bcc Mo(111) on top of rhombohedral Bi<sub>2</sub>Te<sub>3</sub>(0001)
functional: r2SCAN+rVV10
minimum interfacial distance: 2.80 Å

fcc Ni(110) on top of cubic InAs(110)
functional: r2SCAN+rVV10
minimum interfacial distance: 2.35 Å
interface dipole: -0.03 eV

P63/mmc ScAl3C3(0001) on Fd-3m C(111)
functional: r2SCAN+rVV10
minimum interfacial distance: 2.22 Å

cubic Si(100) on top of tetragonal ZnSnP<sub>2</sub>(100), fit 3
functional: r2SCAN+rVV10
minimum distance across the interface: 2.28 Å

P-6m2 TaN(10-10) on P21/c SrBiO3(010)
functional: r2SCAN+rVV10
minimum interfacial distance: 1.80 Å
interface dipole: 1.40 eV

P42/mnm MoO2(100) on Fm-3m SrO(100), fit 2
functional: r2SCAN+rVV10
minimum interfacial distance: 2.52 Å
interface dipole: 2.26 eV

fcc Ag(111) on top of orthorhombic BiVO<sub>4</sub>(001)
functional: r2SCAN+rVV10
minimum interfacial distance: 2.36 Å
interface dipole: -0.726 eV

R-3m PtTe(0001) on Pnnm FeSe2(010)
functional: r2SCAN+rVV10
minimum interfacial distance: 3.05 Å
interface dipole: -0.28 eV

orthorhombic SrSn(111) on top of cubic NaF(100)
functional: r2SCAN+rVV10
minimum interfacial distance: 2.46 Å
interface dipole: 1.44 eV

C2/c BiVO4(11-1) on C2/c GdNbO4(110)
functional: r2SCAN+rVV10
minimum interfacial distance: 2.31 Å
interface dipole: 1.06 eV

P-3m1 TiSe2(0001) on P63/mmc GaS(0001)
functional: r2SCAN+rVV10
minimum interfacial distance: 3.71 Å
interface dipole: 0.113 eV

cubic ZrRu(110) on top of tetragonal BaSrTi<sub>2</sub>O<sub>6</sub>(100) [perovskite (110)]
functional: r2SCAN+rVV10
minimum interfacial distance: 2.01 Å
interface dipole: 0.50 eV